Computed values

tetragonal HgTl2SiS4 (#121) by r2SCAN+rVV10 -> EFG V_zz (Tl) -9.84 ×10²¹ V/m², EFG V_zz (Si) -0.45 ×10²¹ V/m², asymmetry parameter η of the Si EFG tensor 0.00, EFG V_zz (S) 8.38 ×10²¹ V/m², asymmetry parameter η of the S EFG tensor 0.96
tetragonal PdCa3Ba (#107) by r2SCAN+rVV10 -> EFG V_zz (Ba) -0.87 ×10²¹ V/m², asymmetry parameter η of the Ba EFG tensor 0.00, Ba NQCC (absolute value) 4.95 MHz, highest zero-field quadrupole resonance frequency of the Ba nuclei 2.48 MHz, EFG V_zz (Pd) 3.43 ×10²¹ V/m², asymmetry parameter η of the Pd EFG tensor 0.00